Zn₂SnSiP₄ [I4̄], vacant tin site (VSn) by r²SCAN with HSE06 band edges (remark: further charges may be stable) → E_ZPL (electron capture, initial charge +1) 1.09 eV, reorganization energy for electron capture by the q = +1 defect 0.48 eV, mean phonon energy ħω for electron capture at q = +1 26 meV, lower limit of the Huang-Rhys parameter for electron capture at q = +1 18.1, configuration-coordinate crossing-point barrier for electron capture by the +1 charge state 0.20 eV, emission peak energy for radiative electron capture in charge state +1 0.62 eV
Sr₃Pd₂P₄ [C2/m] by r²SCAN → Sr 4d projected DOS at the Fermi level (states/eV per Sr atom) 0.23, Pd 4d projected DOS at the Fermi level (states/eV per Pd atom) 0.30, P 3p projected DOS at the Fermi level (states/eV per P atom) 0.41
MgNbFeIr [F4̄3m] by r²SCAN → critical temperature for antiferromagnetic order 468 K, TMF 654 K, Curie–Weiss temperature -571 K, magnon bandwidth 268 meV, speed of the fastest magnons 91 km s⁻¹
CaYAgGe [F-43m] by r²SCAN → yttrium 4d occupation number per atom 2.2, normalized first moment of the occupied Y 4d projected density of states about EF -2.55 eV, silver 4d occupation number per atom 9.8, normalized first moment of the occupied Ag 4d projected density of states about EF -5.55 eV, germanium 4s occupation number per atom 1.6, normalized first moment of the occupied Ge 4s projected density of states about EF -8.70 eV
MnV₂TeO₇ [P1̄] by r²SCAN+U → elastic stiffness C44 20.7 GPa, elastic stiffness C55 24.7 GPa, elastic stiffness C66 58.1 GPa, elastic stiffness C14 -0.9 GPa, elastic stiffness C15 1.5 GPa, elastic stiffness C16 1.1 GPa
ZrAuGa [P6̄m2] by r²SCAN → compression modulus 139 GPa
NbCuGeSi [P4/nmm] by r²SCAN → Re(ε) at 633 nm 17, optical dielectric constant (imaginary part, 633 nm) 28
CeOs₄P₁₂ [Im3̄] by vdW-DF-cx → Ce spin moment 0.00 μB